{"compound": "amorphous Si92B8 oxynitride with 91% N", "method": "r2SCAN+rVV10", "remark": "a learned potential made the glass", "vibrational contribution to the entropy at room temperature [k_B per atom]": 1.193, "zero-point energy (ZPE) [meV/atom]": 113}
{"compound": "a-ZnO-In2O3-SiO2 (19.8 mol% In2O3 and 18 mol% SiO2, balance ZnO)", "method": "r2SCAN+rVV10", "remark": "a learned potential made the glass", "vibrational contribution to the entropy at room temperature [k_B per atom]": 2.60, "zero-point energy (ZPE) [meV/atom]": 66.9}
{"compound": "amorphous In62Al38 oxide", "method": "r2SCAN+rVV10", "remark": "a learned potential made the glass", "vibrational contribution to the entropy at room temperature [k_B per atom]": 2.32, "zero-point energy (ZPE) [meV/atom]": 71.5}
{"compound": "a-SiO2-CaO (49 mol% CaO, balance SiO2)", "method": "r2SCAN+rVV10", "remark": "a learned potential made the glass", "vibrational contribution to the entropy at room temperature [k_B per atom]": 2.07, "zero-point energy (ZPE) [meV/atom]": 85.1}
{"compound": "a-SiO2-B2O3-P2O5 (24.5 mol% B2O3 and 7.9 mol% P2O5, balance SiO2)", "method": "r2SCAN+rVV10", "remark": "a learned potential made the glass", "vibrational contribution to the entropy at room temperature [k_B per atom]": 1.65, "zero-point energy (ZPE) [meV/atom]": 114}
{"compound": "a-HfO2-ZrO2-Nb2O5 (20.1 mol% ZrO2 and 5.8 mol% Nb2O5, balance HfO2)", "method": "r2SCAN+rVV10", "remark": "a learned potential made the glass", "vibrational contribution to the entropy at room temperature [k_B per atom]": 2.39, "zero-point energy (ZPE) [meV/atom]": 68.3}
{"compound": "amorphous Ge14Se47Te39", "method": "r2SCAN+rVV10", "remark": "a learned potential made the glass", "vibrational contribution to the entropy at room temperature [k_B per atom]": 5.47, "zero-point energy (ZPE) [meV/atom]": 22.7}
{"compound": "amorphous PbO/Nb2O5-doped TiO2 (6.3 mol% PbO and 4.7 mol% Nb2O5)", "method": "r2SCAN+rVV10", "remark": "a learned potential made the glass", "vibrational contribution to the entropy at room temperature [k_B per atom]": 2.16, "zero-point energy (ZPE) [meV/atom]": 72.8}
{"compound": "a-La0.1818Si0.1818O0.6364", "method": "r2SCAN+rVV10", "remark": "a learned potential made the glass", "vibrational contribution to the entropy at room temperature [k_B per atom]": 2.37, "zero-point energy (ZPE) [meV/atom]": 79.0}
{"compound": "amorphous As43Te32Se25", "method": "r2SCAN+rVV10", "remark": "a learned potential made the glass", "vibrational contribution to the entropy at room temperature [k_B per atom]": 5.38, "zero-point energy (ZPE) [meV/atom]": 23.1}
{"compound": "amorphous Ge34Ga24Se42", "method": "r2SCAN+rVV10", "remark": "a learned potential made the glass", "vibrational contribution to the entropy at room temperature [k_B per atom]": 4.50, "zero-point energy (ZPE) [meV/atom]": 28.7}
{"compound": "amorphous Si93O7 at 2.329 g/cm³", "method": "r2SCAN+rVV10", "remark": "a learned potential made the glass", "vibrational contribution to the entropy at room temperature [k_B per atom]": 2.43, "zero-point energy (ZPE) [meV/atom]": 62.4}
{"compound": "a-Te47S21Sb17Ge15", "method": "r2SCAN+rVV10", "remark": "a learned potential made the glass", "vibrational contribution to the entropy at room temperature [k_B per atom]": 5.32, "zero-point energy (ZPE) [meV/atom]": 24.5}
{"compound": "a-SiO2-B2O3-SrO (22 mol% B2O3 and 14.6 mol% SrO, balance SiO2)", "method": "r2SCAN+rVV10", "remark": "a learned potential made the glass", "vibrational contribution to the entropy at room temperature [k_B per atom]": 1.82, "zero-point energy (ZPE) [meV/atom]": 108}
{"compound": "amorphous GeO2-doped In2O3 (23 mol% GeO2)", "method": "r2SCAN+rVV10", "remark": "a learned potential made the glass", "vibrational contribution to the entropy at room temperature [k_B per atom]": 2.66, "zero-point energy (ZPE) [meV/atom]": 62.6}
{"compound": "a-Se73Sn15Ge12", "method": "r2SCAN+rVV10", "remark": "a learned potential made the glass", "vibrational contribution to the entropy at room temperature [k_B per atom]": 5.09, "zero-point energy (ZPE) [meV/atom]": 25.7}
{"compound": "a-In2O3-SiO2-SnO2-WO3 (21 mol% SiO2, 9.7 mol% SnO2 and 8.1 mol% WO3, balance In2O3)", "method": "r2SCAN+rVV10", "remark": "a learned potential made the glass", "vibrational contribution to the entropy at room temperature [k_B per atom]": 2.54, "zero-point energy (ZPE) [meV/atom]": 68.0}
{"compound": "Fe50Cr35B15 amorphous alloy", "method": "r2SCAN meta-GGA", "remark": "a learned potential made the glass", "vibrational contribution to the entropy at room temperature [k_B per atom]": 3.16, "zero-point energy (ZPE) [meV/atom]": 45.4}
{"compound": "amorphous Si56B25P10Li9 oxide", "method": "r2SCAN+rVV10", "remark": "a learned potential made the glass; the cells have voids", "vibrational contribution to the entropy at room temperature [k_B per atom]": 1.71, "zero-point energy (ZPE) [meV/atom]": 109}
{"compound": "a-Sb40Se36Ge24", "method": "r2SCAN+rVV10", "remark": "a learned potential made the glass", "vibrational contribution to the entropy at room temperature [k_B per atom]": 5.20, "zero-point energy (ZPE) [meV/atom]": 23.4}
{"compound": "a-Te87Sb13", "method": "r2SCAN+rVV10", "remark": "a learned potential made the glass", "vibrational contribution to the entropy at room temperature [k_B per atom]": 6.27, "zero-point energy (ZPE) [meV/atom]": 15.8}
{"compound": "a-Si0.68H0.2N0.12 (2.341 g/cm3)", "method": "r2SCAN+rVV10", "remark": "a learned potential made the glass", "vibrational contribution to the entropy at room temperature [k_B per atom]": 1.88, "zero-point energy (ZPE) [meV/atom]": 101}
{"compound": "Fe68B21Co11 amorphous alloy", "method": "r2SCAN meta-GGA", "remark": "a learned potential made the glass", "vibrational contribution to the entropy at room temperature [k_B per atom]": 2.93, "zero-point energy (ZPE) [meV/atom]": 50.0}
{"compound": "a-Ta2O5-SiO2-HfO2 (34.2 mol% Ta2O5 and 20.1 mol% HfO2, balance SiO2)", "method": "r2SCAN+rVV10", "remark": "a learned potential made the glass", "vibrational contribution to the entropy at room temperature [k_B per atom]": 2.26, "zero-point energy (ZPE) [meV/atom]": 81.3}